DFT results

r²SCAN predicts that Al2CrTi3 in Cmmm has a modulus of rigidity of 67.1 GPa, a Young's modulus of 173 GPa, a Poisson coefficient of 0.29, a mass per unit volume of 4.54 g/cm³, a bulk modulus −V(∂P/∂V) of 139 GPa and a Ranganathan–Ostoja-Starzewski anisotropy index of 1.3.

r²SCAN+rVV10 gives AmAgBr6 in C2/m a me* of 9.90 m_0.

r²SCAN+rVV10 predicts that PaY3Rb3Se8 in R-3m has a ratio of bulk to shear moduli (K/G) of 1.61, a longitudinal wave velocity of 3.64 km s⁻¹, a transverse sound velocity of 2.12 km s⁻¹, a vm of 2.36 km s⁻¹, a Debye temperature of 220 K and a minimum lattice thermal conductivity κ_min of 0.43 W/m·K.

r²SCAN predicts that InIr2Sr8 in C2/m has an on-site magnetic moment m_In of 0.06 Bohr magnetons.

r²SCAN+rVV10 predicts that Na2TlLaCl6 in R3 has an energy above the ground-state hull of 71 meV atom⁻¹, a cohesive energy of 3.86 eV/atom, a mass per unit volume of 3.50 g/cm³ and a formation enthalpy with spin-orbit coupling of -2.171 eV/atom.

r²SCAN predicts that AuCuSr in P-6m2 has a formation energy of -0.48 eV/atom.

r²SCAN+rVV10 with HSE06 band edges predicts that Al on Tb's site in Sr2TbAlSe5 in Cmc21 (in the growth that favours it most) has an E_f(q = +2, EF = E_VBM) of 0.79 eV, an E_f(q = +1, EF = E_VBM) of 0.48 eV, an E_f(q = 0, EF = E_VBM) of 0.73 eV, an E_f(q = -1, EF = E_VBM) of 3.25 eV and an E_f(q = -2, EF = E_VBM) of 6.38 eV.

r²SCAN gives YAg2Ge2 in I4/mmm a stiffness coefficient c11 of 141 GPa, a stiffness coefficient c12 of 66.3 GPa, a stiffness coefficient c13 of 68.7 GPa, a stiffness coefficient c33 of 145 GPa, a stiffness coefficient c44 of 48.9 GPa and a stiffness coefficient c66 of 38.4 GPa.